LaRhGe2 (space group Cmcm); DFT-r2SCAN; mean Bader atomic volume of lanthanum 22.1 Å³; mean Bader atomic volume of rhodium 20.1 Å³; mean Bader atomic volume of germanium 20.2 Å³
half-Heusler HfIrBi; r2SCAN + SOC (remark: The undoped crystal's own electrons and holes change the coefficient by 10 μV/K or more up to 10¹⁹ per cm³ at 300 K, up to 10²⁰ at 600 K and up to 10²⁰ at 900 K, and the second set's often at heavier doping and lower temperature too. Those values, of which some even have their sign reversed, hang on the gap, and on giving electrons and holes the same relaxation time. HSE06 gives these bands no gap); number density of carriers of each sign without doping at 300 K 3.7e+18 cm^-3; number density of carriers of each sign without doping at 600 K 1.2e+19 cm^-3; number density of carriers of each sign without doping at 900 K 2.7e+19 cm^-3
SrMgCuSn2 (space group I-4m2); DFT-r2SCAN; elastic shear modulus 28.7 GPa; modulus of elasticity 72.6 GPa; transverse contraction ratio 0.26; ρ_calc 5.49 g/cm3; B 50.9 GPa; universal anisotropy index A^U 0.05
CuBr2 (space group C2/m); r2SCAN+rVV10; average electron effective mass 1.30 m_0
BaZn(CO3)F2 (space group P63/m), CB electrons; r2SCAN + SOC; maximum PF/τ at 600 K with a Seebeck coefficient of at least 100 μV/K in magnitude 8.6 ×10¹⁰ W/(m K² s); maximum PF/τ at 900 K with a Seebeck coefficient of at least 100 μV/K in magnitude 17 ×10¹⁰ W/(m K² s)
Zr4NbRh3 (space group P4/mmm); DFT-r2SCAN; V/N 18.3 A^3/atom
TiMoS3Se (space group P3m1), +1.5% uniaxial strain along [11-20]; HSE06+D3(BJ); V/N 18.0 A^3/atom
TiPt6Cu5 (space group Cmmm); r2SCAN+DMFT at 600 K with a fixed double counting; magnetic-ion character at the poorer band edge in DMFT, set to 0 if gapless or if a wide band determines the gap 0.00 %
Cs2HfO3 (space group Cmcm); DFT-r2SCAN; calculated smallest same-k valence-to-conduction gap with SOC 4.53 eV
Sc2(CN2)3 (space group R-3c); DFT-r2SCAN; calculated band gap Eg 3.68 eV
Hf2TiRh (space group P4/mmm); DFT-r2SCAN; unscreened Drude plasma energy 2.91 eV; unscreened plasma energy (minimum over polarisation directions) 2.23 eV; lowest plasmon energy 13.10 eV; plasmonic FOM (−Re ε/Im ε) at 633 nm 0.39; solar absorptivity of the opaque material 40 %; light transmittance τv of a 10 nm layer 30 %
Ca2P (space group R-3m); DFT-r2SCAN (remark: the magnetic order is undecided); magnetization M 0.25 μB per atom